Calculated properties

## Zr2HfGeO8 (space group I-4)
vdW-DF2 results
cell volume: 281.8 Å³
number of formula units Z: 2

## La8SiGeP4Se2 (space group P-1)
PET-MAD-S 1.6 (machine-learned potential) results
volume of the unit cell: 456.8 Å³
number of formula units Z: 1
volume per atom: 28.55 Å³

## SrNbVO6 (space group C2/c)
r2SCAN results
volume of the conventional unit cell (Z = 4): 512.3 Å³

## NaLiS (space group P4/nmm)
HSE06 results
unit-cell volume (Z = 2): 104.7 Å³
volume per atom: 17.45 Å³

## KMg2BiSe (space group P21/m)
r2SCAN+rVV10 results
conventional cell volume (Z = 2): 303.0 Å³

## CaF2-type CoSi2
GFN1-xTB (tight binding) results
cell volume: 164.1 Å³
number of formula units Z: 4
volume per atom: 13.68 Å³

## K2H2S3O11 (space group C2)
r2SCAN+rVV10 results
volume of the conventional unit cell: 518.4 Å³
number of atoms in the cell: 36
volume per atom: 14.40 Å³

## Mo4Re (space group C2/m)
PBEsol results
conventional cell volume: 151.6 Å³
number of atoms in the cell: 10

## ordered Hf1.5Ti0.5Pb (space group Fmm2)
rev-vdW-DF2 results
unit cell volume (24 atoms): 552.4 Å³

## BaCu2Se4 (space group I41/a)
PBEsol results
unit cell volume (28 atoms): 725.4 Å³

## Li2CdSn (space group Fm-3m)
PET-OMat-S (machine-learned potential) results
conventional cell volume: 304.3 Å³
number of formula units Z: 4

## Cu2CdSnTe4 (space group Fmm2)
PET-OMAD-S (machine-learned potential) results
unit cell volume (Z = 4): 946.7 Å³

## ordered Cs0.5K0.5F (space group P4/mmm)
PBE results
volume of the conventional unit cell: 98.79 Å³
number of atoms in the cell: 4

## Sn (space group P63/mmc)
GFN1-xTB (tight binding) results
unit cell volume: 275.8 Å³
number of atoms in the cell: 8

## LiThTe2 (space group Fm-3m)
PBE results
unit cell volume: 438.9 Å³
number of atoms in the cell: 16
volume per atom: 27.43 Å³

## Si2Sb2TeSe5 (space group P1)
rVV10 results
cell volume V: 282.9 Å³
number of formula units Z: 1

## ordered W0.5Mo0.5Se2 (space group P-6m2)
GFN1-xTB (tight binding) results
unit cell volume: 116.1 Å³
number of atoms in the cell: 6
volume per atom: 19.35 Å³

## rock-salt TiN
r2SCAN-L results
unit cell volume (8 atoms): 76.24 Å³

## VTi2SiC4 (space group P3m1)
HSE12s results
volume of the conventional unit cell (8 atoms): 93.70 Å³
volume per atom: 11.71 Å³

## TaNb3W3 (space group Cmcm)
PET-MAD-S 1.6 (machine-learned potential) results
cell volume: 480.0 Å³
number of formula units Z: 4
volume per atom: 17.14 Å³

## ScHf2TiC4 (space group P2/m)
BEEF-vdW results
unit cell volume (Z = 1): 96.00 Å³

## ordered RbI0.5Br0.5 (space group P4/mmm)
r2SCAN results
cell volume V: 186.0 Å³
number of atoms in the cell: 4

## Ba2ZnN2 (space group I4/mmm)
B3LYP results
unit cell volume (Z = 2): 234.5 Å³

## Ni8Si (space group I4/mmm)
r2SCAN results
conventional cell volume (18 atoms): 187.7 Å³

## Sc2Te (space group P63mc)
SevenNet-l3i5 (machine-learned potential) results
cell volume: 156.6 Å³
number of atoms in the cell: 6

## Ti2Ta4CN5 (space group P3m1)
PBEsol results
unit cell volume (Z = 1): 125.0 Å³
volume per atom: 10.42 Å³

## MgHg3Zn2S2Se4 (space group P1)
HSE06 results
cell volume (12 atoms): 305.4 Å³
volume per atom: 25.45 Å³

## Ca3Pd2Al3 (space group Pnma)
r2SCAN results
volume of the conventional unit cell: 725.1 Å³
number of formula units Z: 4

## epsilon-MoO3
rVV10 results
volume of the conventional unit cell: 103.3 Å³
number of atoms in the cell: 8

## Ba3YMg4 (space group P4/mmm)
r2SCAN results
unit cell volume (8 atoms): 300.8 Å³
volume per atom: 37.60 Å³

## Hf2ZrO (space group Cmmm)
r2SCAN results
conventional cell volume: 138.6 Å³
number of formula units Z: 2

## CaBiO3 (space group P21/c)
r2SCAN results
unit cell volume: 287.4 Å³
number of formula units Z: 4